Simulation summary

When BaAuGa (Pnma) is calculated with DFT-LDA, the density of states within about 0.4 eV of the Fermi level is 0.528 states/eV per atom.
When SrCr2F6 (P-31m) is calculated with PET-OMat-S (machine-learned potential), the lowest optical phonon at the zone centre (negative if imaginary) is -427.6 cm⁻¹.
We ran r2SCAN with HSE06 band edges on a vacancy on the La sublattice (VLa) in rhombohedral LaGaO3 (R-3c) (at the chemical potential limit most favorable to the defect) (remark: further charges may be stable) and found that its formation energy with Fermi level in mid gap is 0.37 eV.
When AgGaTeS (I212121) is calculated with r2SCAN and r2SCAN+rVV10, the refractive indices for light polarised (along a) is 2.794, the refractive indices for light polarised (along b) is 2.858 and the refractive indices for light polarised (along c) is 2.816.
When Sr2CuO2Cl (R-3m) is calculated with r2SCAN meta-GGA, the bulk modulus is 56 GPa.
We ran r2SCAN-L on TiV2SiC4 (Pmm2) and found that its volume is 11.6 Å³/atom.
When LaAu2Al4Ge (P4/nmm) is calculated with r2SCAN meta-GGA, the states at the Fermi level per eV per atom of its element (La 5d) is 0.29, the states at the Fermi level per eV per atom of its element (La 4f) is 0.12, the states at the Fermi level per eV per atom of its element (Au 5d) is 0.029, the states at the Fermi level per eV per atom of its element (Al 3p) is 0.14, the states at the Fermi level per eV per atom of its element (Ge 4s) is 0.014 and the states at the Fermi level per eV per atom of its element (Ge 4p) is 0.19.
We ran r2SCAN+rVV10 on Fm-3m Pt(100) on I4/mcm Ir3Si(101) and found that its work of separation is 4.55 J/m², its shortest distance across is 2.35 Å and its contact potential is 0.687 eV.
When MgZnSnSe4 (I-4) is calculated with r2SCAN+rVV10 shifted to the HSE06 gap, the computed onset above band gap is 0.04 eV, the onset of direct absorption at 10 per μm is 2.94 eV, the direct absorption at 589 nm is 0.00 per μm and the efficiency of an ideal solar cell 0.5 μm thick by direct absorption is 17.1 %.
When the junction between Ge and AlAs (substrate: AlAs(110)) is calculated with HSE06 with spin–orbit coupling, the hole barrier from the first layer into the second is 1.275 eV, the computed first layer's gap is 0.670 eV and the computed second layer's gap is 1.992 eV. Experimentally, the interface of Ge with AlAs has a valence band offset of 0.95 eV (in size, amorphous Ge deposited on AlAs(110), photoemission).
We ran HSE06 hybrid DFT on CoAlAm3S7 (P63) and found that its computed band gap is 0.57 eV.
When PtRh2 (P-3m1) (constrained to the PtPd2 lattice) is calculated with r2SCAN meta-GGA (remark: doubtful), the Drude plasma energy (along c) is 7.077 eV.
We ran r2SCAN+U+rVV10 on RbVBr3 (P63cm) (calculated at 300 K) and found that its median speed (heat carriers along the worst direction) is 1.2 km/s and its median lifetime (heat carriers along the worst direction) is 2.5 ps.
We ran r2SCAN+U on MnZrO3 (R-3) and found that its elastic constant (C11) is 284 GPa, its elastic constant (C12) is 155 GPa, its elastic constant (C13) is 93.9 GPa, its elastic constant (C33) is 199 GPa, its elastic constant (C44) is 44.5 GPa and its elastic constant (C14) is 10.9 GPa.
We ran DFT-LDA on the (110) surface of SrCaAg (C2/m) (4.0 Å film) and found that its density of states within about 0.2 eV of the Fermi level is 0.750 states/eV per atom.
We ran r2SCAN meta-GGA on MgPd3Au3 (P63/m) and found that its quadrupole coupling size (Pd) is 35.7 MHz and its highest NQR line (Pd) is 10.4 MHz.
We ran r2SCAN meta-GGA on V5W4Rh (P4/mmm) and found that its energy of formation is -0.15 eV/atom.
When Hf8In2C3N3 (P-3m1) is calculated with r2SCAN meta-GGA, the field gradient Vzz (In) is -23.3 ×10²¹ V/m², the field gradient's asymmetry (In) is 0.00, the quadrupole coupling size (In) is 434 MHz and the highest NQR line (In) is 72.4 MHz.
When a neutral vacancy on the N sublattice (v(N)) (site 4 of 4) in Zr4VCN4 (P1) (30-site supercell) is calculated with r2SCAN+D3(BJ)-ATM+SOC, the density of states within about 0.4 eV of the Fermi level is 0.408 states/eV per atom.
We ran r2SCAN meta-GGA on YbAgAuSi2 (I-4m2) and found that its interband ε2 (0.5 eV) is 72, its interband ε2 (0.75 eV) is 52, its interband ε2 (1 eV) is 19, its interband ε2 (1.25 eV) is 16, its interband ε2 (1.5 eV) is 11 and its interband ε2 (2 eV) is 13.
We ran r2SCAN meta-GGA on V12Au3Si (Pmmm) and found that its volume is 14.1 Å³/atom.
When La2Y2S3 (C2/m) is calculated with r2SCAN+rVV10, the colour CIELAB (L*) is 75, the colour CIELAB (a*) is 5, the colour CIELAB (b*) is 20 and the colour CIELAB (C*) is 21.
We ran r2SCAN meta-GGA on Sr6Sn5N2 (Pmmn) and found that its field gradient Vzz (N) is -2.12 ×10²¹ V/m², its field gradient's asymmetry (N) is 0.75, its quadrupole coupling size (N) is 1.05 MHz and its highest NQR line (N) is 0.979 MHz.
When the CoGa2Al(130) surface (Cmcm) is calculated with r2SCAN meta-GGA, the work function is 4.44 eV.
When Hf2ON2 (P1) is calculated with r2SCAN meta-GGA, the electron mass (at 14° from a) is 0.83 m_e, the electron mass (at 13° from the normal to the ac plane) is 1.1 m_e and the electron mass (at 8° from c) is 2.2 m_e.
When Zr10Ge6C (P-31m) is calculated with r2SCAN meta-GGA, the plasma energy (a) is 1.8 eV and the plasma energy (c) is 3.2 eV.
We ran strained cells' stresses (r2SCAN) on Na6WP4 (P63mc) and found that its longitudinal modulus, as AMSET was given it is 54 GPa.
When gaudefroyite (Ca4Mn3O3(BO3)3(CO3)) is calculated with r2SCAN+U, the gap slope with pressure is 15.4 meV/GPa, the computed gap slope with log volume is -1.74 eV, the computed least direct gap slope with log volume is -2.54 eV, the log moment slope with log volume is 0.15 and the hydrostatic bulk modulus is 113 GPa.
We ran r2SCAN meta-GGA on interstitial K in amorphous GeO2 (mean over sites) (remark: the same calculation in HSE06 failed its lab check; a learned potential made the glass; only 3 of 6 sites gave a value) and found that its transition level above valence band (+1/0) is 4.09 eV.
When La8Ag2Au (C2/m) is calculated with r2SCAN meta-GGA, the electrons per atom (filled shells, Au 5d) is 9.5 and the band centre from the Fermi level (filled shells, Au 5d) is -4.96 eV.
We ran HSE06 hybrid DFT on Cs3AuO (P63/mmc) and found that its computed least direct gap is 2.44 eV, its computed band gap with spin-orbit coupling is 2.36 eV and its computed least direct gap with spin-orbit coupling is 2.36 eV.
We ran r2SCAN+rVV10 on Ba4Bi2As (C2/m) and found that its quadrupole coupling size (As) is 50.0 MHz and its highest NQR line (As) is 25.0 MHz.